DFT results

crystal & functional & remark & result \\
\hline
R-3m Ba3V2O8(01-12) on P-3m1 BaMg2Bi2(10-11) & r²SCAN+rVV10 & - & ideal work of separation 0.704 J/m2; minimum distance across the interface d_min 1.99 Å; interfacial dipole energy -1.19 eV \\
F-43m CdTe(110)/R-3m Ba3V2O8(01-12) interface & r²SCAN+rVV10 & - & ideal work of separation 0.431 J/m2; minimum distance across the interface d_min 2.21 Å; interfacial dipole energy 0.890 eV \\
Fm-3m Ac(111)/P6/mmm TiB2(0001) interface & r²SCAN+rVV10 & - & ideal work of separation 3.99 J/m2; minimum distance across the interface d_min 2.61 Å; work function difference (Ac minus TiB2) -3.09 eV \\
I41/amd YSi2(103) on Ibam SiSe2(100) & r²SCAN+rVV10 & this method failed a lab check: work of separation & ideal work of separation 0.285 J/m2 \\
Fm-3m PbTe(100)/P63mc CdSe(11-20) interface & r²SCAN+rVV10 & - & ideal work of separation 0.31 J/m2; minimum distance across the interface d_min 2.99 Å; interfacial dipole energy -0.43 eV \\
I-43d Bi4Ge3O12(110)/F-43m ZnTe(110) interface & r²SCAN+rVV10 & - & ideal work of separation 0.44 J/m2; minimum distance across the interface d_min 1.91 Å; interfacial dipole energy -0.69 eV \\
Im-3m K(110) on I41/amd HfSiO4(100) & r²SCAN+rVV10 & this method failed a lab check: work of separation & ideal work of separation 0.587 J/m2 \\
I-42d MgGeAs2(100) on I-42d MgGeP2(001), fit 4 & r²SCAN+rVV10 & - & work of separation W_sep 2.56 J/m2; closest atomic contact across the interface 2.41 Å \\
Pm-3m YAg(100)/P-1 HfZrO4(001) [baddeleyite (001)] interface & r²SCAN+rVV10 & this method failed a lab check: work of separation & ideal work of separation 3.06 J/m2 \\
Cm InGa3N4(010) [wurtzite (11-20)]/Pmc21 AlInN2(100) [wurtzite (11-20)] interface & r²SCAN+rVV10 & - & ideal work of separation 4.11 J/m2; minimum distance across the interface d_min 1.89 Å; interfacial dipole energy -0.292 eV \\
C2/m Ni3Sn4(001)/I-42d MgGeAs2(001) interface & r²SCAN+rVV10 & this method failed a lab check: work of separation & ideal work of separation 1.48 J/m2 \\
Pmc21 AlGaN2(110) [wurtzite (10-10)]/C2/m GaTe(20-1) interface & r²SCAN+rVV10 & - & ideal work of separation 0.36 J/m2; minimum distance across the interface d_min 2.83 Å; interfacial dipole energy 0.50 eV \\
Fd-3m Si(111)/Pnma SrIn2O4(100) interface & r²SCAN+rVV10 & - & ideal work of separation 2.95 J/m2; minimum distance across the interface d_min 1.62 Å; interfacial dipole energy 0.965 eV \\
Cmcm YGe(010) on Pm-3m SrTl(110) & r²SCAN+rVV10 & - & ideal work of separation 1.39 J/m2; minimum distance across the interface d_min 2.71 Å; work function difference (YGe minus SrTl) 1.22 eV \\
P21212 Pd7Se4(100)/Fm-3m Cu(110) interface, lattice match 4 & r²SCAN+rVV10 & - & ideal work of separation 2.58 J/m2; minimum distance across the interface d_min 2.39 Å; work function difference (Pd7Se4 minus Cu) 0.656 eV \\
W(110) bonded to YAlO3(100) & r²SCAN+rVV10 & this method failed a lab check: a work of adhesion's change between two substrates & ideal work of separation 1.79 J/m2; adhesion work (no more than twice the surface energy of the metal) 1.79 J/m2; θc 123 ° \\